monoclinic KNaCe<sub>2</sub>Br<sub>8</sub> [P2/m] | r2SCAN+U | electron mass (along b): 15 m_e
trigonal NaNi(SO<sub>4</sub>)<sub>2</sub> [P-3] | r2SCAN+U | electron mass (in the ab plane): 4.4 m_e | electron mass (along c): 2.4 m_e
LiScTeSe [P3m1] | r2SCAN+rVV10 | electron mass (in the ab plane): 0.80 m_e | electron mass (along c): 4.6 m_e
LiBa2Si3 [Fddd] | r2SCAN | electron mass (along a): 0.51 m_e | electron mass (along b): 0.54 m_e | electron mass (along c): 2.1 m_e
monoclinic TlMnPuS<sub>3</sub> [P2<sub>1</sub>/m] | r2SCAN+rVV10 | electron mass (along b): 5.2 m_e
monoclinic Rb<sub>3</sub>HoEr<sub>2</sub>O<sub>6</sub> [C2/m] | r2SCAN | electron mass (along a): 0.54 m_e | electron mass (along b): 0.54 m_e | electron mass (normal to the ab plane): 0.65 m_e
ZnNiMnO4 [P4122] | r2SCAN+U | electron mass (in the ab plane): 1.5 m_e | electron mass (along c): 3.3 m_e
trigonal CeHICl [P-3m1] | r2SCAN+rVV10 | electron mass (in the ab plane): 48 m_e